Simulation summary

crystal, space group, method, result
L12 PdAu3, -, PET-OMAD-S (machine-learned potential), cell volume V 65.05 Å³; number of formula units Z 1
Cs3LiMoWO8, P3m1, HSE06, unit-cell volume 299.6 Å³; number of formula units Z 1
Hg5S2Te3, I-4m2, LDA, conventional cell volume 597.4 Å³; number of formula units Z 2; volume per atom 29.87 Å³
Ba2Y6Mg7, "I4/mmm, no. 139", r2SCAN, unit cell volume 941.1 Å³; number of atoms in the cell 30
Rb2HgF6, "Fm-3m, no. 225", r2SCAN, unit-cell volume (36 atoms) 638.7 Å³; volume per atom 17.74 Å³
Hg2SeS, "P-4m2, no. 115", PET-MAD-S 1.6+D3(BJ) (machine-learned potential), cell volume V 109.8 Å³; number of formula units Z 1
Dy3RuAl3Si2, P-62m, PBE, unit cell volume (9 atoms) 174.9 Å³
Ga2NP, P3m1, PET-OMat-S+D3(BJ) (machine-learned potential), conventional cell volume 124.9 Å³; number of formula units Z 2